rev-vdW-DF2 gives PbHg2S2Se (space group C2) a unit cell volume of 312.3 Å³ and a number of formula units Z of 2. r²SCAN+rVV10 gives ZrTiNb3In (space group P4mm) a unit cell volume of 114.4 Å³, a number of formula units Z of 1 and a volume per atom of 19.07 Å³. r²SCAN gives Sr2(CN2)Cl2 (space group C2/m) a cell volume V (14 atoms) of 296.8 Å³ and a volume per atom of 21.20 Å³. EAM (force field) gives Co4PdPt4Ni4 (space group I4/m) a volume of the conventional unit cell (Z = 2) of 320.1 Å³.